Formula & Method & Remark & Result \\
\hline
cubic ScF$_3$(110)/rhombohedral BiFeO$_3$(11$\bar{2}$0) stack & r2SCAN+rVV10 with HSE06 band edges & - & valence band lineup (ScF$_3$ measured from BiFeO$_3$) -3.78 eV; conduction band lineup (ScF$_3$ measured from BiFeO$_3$) 1.63 eV \\
emplectite BiCuS$_2$(001)/tetragonal SmSF(001) stack & r2SCAN+rVV10 with HSE06 band edges & 4f levels left out & valence band lineup (BiCuS$_2$ measured from SmSF) 1.25 eV; conduction band lineup (BiCuS$_2$ measured from SmSF) 0.412 eV \\
rhombohedral MgTiO$_3$(0001)/rhombohedral Y$_6$WO$_{12}$(10$\bar{1}$1) stack & r2SCAN+rVV10 with HSE06 band edges & - & valence band lineup (MgTiO$_3$ measured from Y$_6$WO$_{12}$) -1.27 eV; conduction band lineup (MgTiO$_3$ measured from Y$_6$WO$_{12}$) -0.425 eV \\
tetragonal Bi$_2$O$_2$Se(103)/cubic CsPbBr$_3$(110) stack & r2SCAN+rVV10 with HSE06 band edges & - & valence band lineup (Bi$_2$O$_2$Se measured from CsPbBr$_3$) -0.71 eV \\